Simulation summary

compound	symmetry	theory	result
Br2Cl2Li2Mg	Cmmm	PBEsol+D3(BJ)	conventional cell volume (Z = 2) 278.4 Å³
HfN2Y	R-3m	r²SCAN	conventional cell volume (hexagonal axes, 12 atoms) 154.6 Å³; volume per atom 12.88 Å³
Al2SbAs	P-4m2	r2SCAN+rVV10	unit cell volume 103.3 Å³; number of atoms in the cell 4
Ga2AlNAs2	I-4m2	GGA-PBEsol	unit cell volume 220.9 Å³; number of formula units Z 2
Rb2Al2Sb2O7	P-3m1	r²SCAN	conventional cell volume (Z = 1) 235.2 Å³; volume per atom 18.09 Å³
tetradymite-type Sb2SeTe2	R-3m	PBE+D3(BJ)	volume of the unit cell (hexagonal axes) 445.2 Å³; number of atoms in the cell 15
AuAgCd2	Fm-3m	MACE-MPA-0 (machine-learned potential)	unit-cell volume 309.3 Å³; number of formula units Z 4
CsTi9Sb6Te6	P-31m	r2SCAN+rVV10	unit cell volume (Z = 1) 635.1 Å³
scandium trialuminide	R-3m	MS-B86bl	unit-cell volume (hexagonal axes, Z = 3) 209.0 Å³
Rb2Pb4O7	P-1	HSE	volume of the unit cell 502.8 Å³; number of formula units Z 2
BiHg3Pb	I4mm	r2SCAN+rVV10	volume of the unit cell 263.2 Å³; number of atoms in the cell 10
Ba3CaS4	P4/mmm	LDA	conventional cell volume (8 atoms) 232.0 Å³
Te6V2W	C2/m	r2SCAN+rVV10	volume of the conventional unit cell 468.5 Å³; number of formula units Z 2; volume per atom 26.03 Å³
IrK2NiO6	C2/c	r2SCAN+U	volume of the unit cell 575.6 Å³; number of atoms in the cell 40
F4O2Rb2Te	I4/m	GGA-PBEsol	volume of the conventional unit cell (Z = 2) 349.0 Å³
Mn4Ni2RhPd	I4/mmm	r²SCAN	unit cell volume (16 atoms) 209.9 Å³; volume per atom 13.12 Å³